DFT results

When C substituting for N in wurtzite-derived Mg2PN3 (crystallographic site 4a located at 0, 0.39, 0.12) is calculated with r²SCAN with HSE06 band edges, the photoluminescence linewidth at 300 K for recombination of a conduction-band electron with the defect in charge state 0 is 0.60 eV.

We ran r2SCAN on Al14V12La5 (P-4m2) and found that its atomic volume is 18.9 Å3/atom.

We ran HSE06 with spin–orbit coupling on the AlxGa1−xSb (x = 0.125)–AlSb heterointerface, (001) orientation, at the in-plane lattice constant of In0.375Ga0.625Sb and found that its electron barrier from Al0.125Ga0.875Sb into AlSb is 0.522 eV, its hole barrier from Al0.125Ga0.875Sb into AlSb is 0.453 eV, its calculated band gap of Al0.125Ga0.875Sb is 0.373 eV and its calculated band gap of AlSb is 1.349 eV.

When MoNb14Ta (P4/mmm) is calculated with r2SCAN, the interband part of Im ε(ω) at a photon energy of 0.5 eV is 29, the interband part of Im ε(ω) at a photon energy of 0.75 eV is 10, the interband part of Im ε(ω) at a photon energy of 1 eV is 9.0, the interband part of Im ε(ω) at a photon energy of 1.25 eV is 12, the interband part of Im ε(ω) at a photon energy of 1.5 eV is 15 and the interband part of Im ε(ω) at a photon energy of 2 eV is 19.